Zr5MoRh4(101) (P4/mmm), 12.9 Å film / HSE12s / theoretical band gap 0.00 eV
As2O2Cl6 (P21/c) / r²SCAN+rVV10 (remark: without LO-TO splitting) / highest zone-center phonon 784 cm⁻¹
ScAl2C2 (P-3m1) / r²SCAN+D4 / volume 11.5 Å³ per atom
Hf4V (C2/m) / BEEF-vdW (remark: doubtful: it includes the strain energy of another functional's geometry) / formation energy 0.13 eV per atom
GaBCH3F3(10-10) (P-3m1) / r²SCAN+D4 (remark: perhaps lowered by a distortion) / surface energy 0.04 J/m²
HfNi4Ru (F-43m) / r2SCAN (remark: metallic, and in good metals electrons carry most of the heat) / bulk over shear modulus 2.03 / longitudinal sound speed 5.55 km/s / transverse sound speed 3.03 km/s / mean sound speed 3.38 km/s / Debye temperature 433 K / minimum lattice thermal conductivity 1.2 W/(m K)
PtSe (R-3m) / SCAN (remark: doubtful: it includes the strain energy of another functional's geometry) / formation energy -0.41 eV per atom
TiGe3 (I4/mmm) / LDA / lowest optical phonon at the zone centre (negative if imaginary) 44.13 cm⁻¹
Y6AsS4 (Cmcm), on the lattice of Sc6AsS4 / PBEsol / density of states within about 0.4 eV of the Fermi level 0.507 states/eV per atom / shear modulus (Hill average) 62.65 GPa / Young's modulus (Hill average) 169.2 GPa / Poisson's ratio (Hill average) 0.350 / longitudinal speed of sound in a polycrystal 6.625 km/s / transverse speed of sound in a polycrystal 3.180 km/s
TaNi4Zn5 (P4/mmm) / r2SCAN / mean Bader charge (Ta) 0.56 e / mean Bader charge (Ni) -0.24 e / mean Bader charge (Zn) 0.08 e
Cd8S6TeSe (Pm) / N12-SX / theoretical smallest direct gap 1.108 eV
La2PdGa3 (P63/mmc) / r2SCAN / nearest neighbours (Pd–Ga) 2.70 Å / nearest neighbours (La–La) 3.14 Å
PdB2O4 (I-42d), conduction-band electrons / r²SCAN + SOC (remark: The undoped crystal's own electrons and holes change the coefficient by 10 μV/K or more up to 10¹⁸ per cm³ at 900 K, and the second set's often at heavier doping and lower temperature too. Those values hang on the gap, and on giving electrons and holes the same relaxation time. r2SCAN usually makes a gap too narrow. HSE06 gives these bands a gap of 2.92 eV) / Seebeck coefficient at 600 K (doping 1e+18 per cm³) -640 μV/K / Seebeck coefficient at 600 K (doping 1e+19 per cm³) -443 μV/K / Seebeck coefficient at 600 K (doping 1e+20 per cm³) -250 μV/K / Seebeck coefficient at 600 K (doping 1e+21 per cm³) -86 μV/K
Ca5Zn4Ga (P4/mmm) / r2SCAN / colour CIELAB (L*) 78 / colour CIELAB (a*) -3 / colour CIELAB (b*) -4 / colour CIELAB (C*) 5
La3CuN3 (P4/mmm) / vdW-DF / density of states within about 0.2 eV of the Fermi level 0.265 states/eV per atom
VCo4Ga3 (Cmmm), Cmmm order with 33% unlike pairs / PET-OMat-S (machine-learned potential) / energy relative to the I4/mmm order 20.47 meV/atom
Mn13Si2 (Cmmm) / r2SCAN / density 6.47 g/cm³ / cohesive energy 3.47 eV/atom / states at Fermi level 0.604 per eV per atom
Ti4SnC2Se (P-6m2) / r2SCAN / states at Fermi level with spin-orbit coupling 0.42 per eV per atom
Nb2Ru3Sn2 (R3m) / r2SCAN / isochoric specific heat at 298 K 0.225 J/(g K)
BaYCuFeO5 (P4mm) / HSE06 / sizes of the largest moments within atomic spheres (Fe) 3.76 μB / sizes of the largest moments within atomic spheres (Cu) 0.68 μB / sizes of the largest moments within atomic spheres (O) 0.22 μB
NaBC (P-6m2) / PBEsol+D3(BJ) / lowest optical phonon at the zone centre (negative if imaginary) 236.1 cm⁻¹
LaCuGe2 (Cmcm) / r2SCAN / permittivity at 633 nm (ε1) -1.8 / permittivity at 633 nm (ε2) 22
C12H12N2Te2 (P-1), +1.2% uniaxial strain along [001] / r²SCAN+D3(BJ) / hole mass (harmonic mean over directions) 1.334 m_e
tetragonal SrHfO3 (I4/mcm), +1.5% uniaxial strain along [110] / LDA / theoretical band gap 3.89 eV; vs expt.: unstrained SrHfO3 (cubic perovskite, Pm-3m): band gap 6.1 eV
ZrIr7 (Fm-3m) / r2SCAN / electrons per atom (filled shells, Zr 4d) 3.1 / band centre from the Fermi level (filled shells, Zr 4d) -3.94 eV / electrons per atom (filled shells, Ir 5d) 7.9 / band centre from the Fermi level (filled shells, Ir 5d) -3.64 eV
ScTaIr2Sb2 (Pmn21) / HSE06 + SOC / undoped Seebeck coefficient (600 K) 4 μV/K / undoped Seebeck coefficient (900 K) -17 μV/K
Cs2KEuF6 (Fm-3m) / r2SCAN / nearest neighbours (Eu–F) 2.22 Å / nearest neighbours (K–F) 2.55 Å / nearest neighbours (Cs–F) 3.37 Å
Mn2FeSi (F-43m) / r2SCAN / mean Bader basin volume (Mn) 10.5 Å³ / mean Bader basin volume (Fe) 11.3 Å³ / mean Bader basin volume (Si) 12.9 Å³
AlSb (110) on CuAlTe2 (110), coincidence cell 2 / r²SCAN+rVV10 / work of separation 0.57 J/m² / shortest distance across 2.31 Å / interface dipole -0.02 eV
RuB(100) (Immm), 8.7 Å film / r2SCAN / density of states within about 0.2 eV of the Fermi level 0.409 states/eV per atom
YCo2B2 (I4/mmm), on the lattice of YCo2P2 / HSE12s / density of states within about 0.2 eV of the Fermi level 0.253 states/eV per atom
Gd2O2Se (P-3m1) / r2SCAN / density 7.83 g/cm³ / energy above competing phases -105 meV/atom / cohesive energy 6.59 eV/atom